We ran DFT (r2SCAN) on La5Co2 (C2/c) and found that its density of electronic states at ε_F is 0.80 per eV per atom. When SbP2O6 (No. 63) is calculated with DFT (r2SCAN), the density of electronic states at ε_F is 0.051 per eV per atom. When Sr3AuGe3 (No. 12) is calculated with DFT (r2SCAN), the density of electronic states at ε_F is 0.30 per eV per atom. We ran DFT (r2SCAN) on Sc3VNi12 (No. 123) and found that its density of electronic states at ε_F is 0.46 per eV per atom. When Ti2V2Ga (C2/m) is calculated with DFT (r2SCAN), the density of electronic states at ε_F is 0.62 per eV per atom. When BaTaS3 (No. 221) is calculated with DFT (r2SCAN), the density of electronic states at ε_F is 0.25 per eV per atom. When CrFe2Zn (No. 65) is calculated with DFT (r2SCAN), the density of electronic states at ε_F is 0.62 per eV per atom. We ran DFT (r2SCAN) on filled skutterudite SrRu4P12 and found that its density of electronic states at ε_F is 0.21 per eV per atom. When ZrFeGe3 (No. 57) is calculated with DFT (r2SCAN), the density of electronic states at ε_F is 0.26 per eV per atom. When ordered La2BiTe0.5Se0.5 (No. 10) is calculated with r2SCAN+rVV10, the density of electronic states at ε_F is 0.45 per eV per atom. When Sc12Fe6Ga (No. 204) is calculated with DFT (r2SCAN), the density of electronic states at ε_F is 0.88 per eV per atom. We ran DFT (r2SCAN) on CeB2C2 (No. 127) and found that its density of electronic states at ε_F is 0.36 per eV per atom. When Pt2AgIn (Cmmm) is calculated with DFT (r2SCAN), the density of electronic states at ε_F is 0.29 per eV per atom. When MnCoRuGe (No. 216) is calculated with DFT (r2SCAN), the density of electronic states at ε_F is 0.34 per eV per atom. When Ti3Zn2In (P4/mmm) is calculated with DFT (r2SCAN), the density of electronic states at ε_F is 0.40 per eV per atom. When ScMg2Pd (F-43m) is calculated with DFT (r2SCAN), the density of electronic states at ε_F is 0.74 per eV per atom. When MgNi6In8 (No. 148) is calculated with DFT (r2SCAN), the density of electronic states at ε_F is 0.33 per eV per atom. When Ni2ZrIn (No. 51) is calculated with DFT (r2SCAN), the density of electronic states at ε_F is 0.48 per eV per atom. When Sr2Pd2Ag (C2/c) is calculated with DFT (r2SCAN), the density of electronic states at ε_F is 0.29 per eV per atom. We ran DFT (r2SCAN) on Mg6Ag5Sn (No. 71) and found that its density of electronic states at ε_F is 0.26 per eV per atom. When Ca3Pt8Bi (No. 160) is calculated with DFT (r2SCAN), the density of electronic states at ε_F is 0.53 per eV per atom. We ran DFT (r2SCAN) on Ti5V5Si6 (No. 38) and found that its density of electronic states at ε_F is 0.59 per eV per atom. When YRu2AlC (No. 63) is calculated with DFT (r2SCAN), the density of electronic states at ε_F is 0.82 per eV per atom. When Ba6MgIn3 (P21/m) is calculated with DFT (r2SCAN), the density of electronic states at ε_F is 0.75 per eV per atom. When HfRuSn (No. 189) is calculated with DFT (r2SCAN), the density of electronic states at ε_F is 0.30 per eV per atom. When La4CoGe2 (No. 11) is calculated with DFT (r2SCAN), the density of electronic states at ε_F is 0.45 per eV per atom. We ran DFT (r2SCAN) on ordered W0.5Mo0.5Si2 (No. 12) and found that its density of electronic states at ε_F is 0.067 per eV per atom. When MnCo5Ge3 (No. 193) is calculated with DFT (r2SCAN), the density of electronic states at ε_F is 0.39 per eV per atom. When Ce12Re5C15 (No. 189) is calculated with DFT (r2SCAN), the density of electronic states at ε_F is 0.68 per eV per atom. We ran DFT (r2SCAN) on SrYCu2 (No. 38) and found that its density of electronic states at ε_F is 0.73 per eV per atom. When CaIrSi2 (No. 63) is calculated with DFT (r2SCAN), the density of electronic states at ε_F is 0.39 per eV per atom. We ran DFT (r2SCAN) on Ba5In2Sn5 (No. 12) and found that its density of electronic states at ε_F is 0.19 per eV per atom.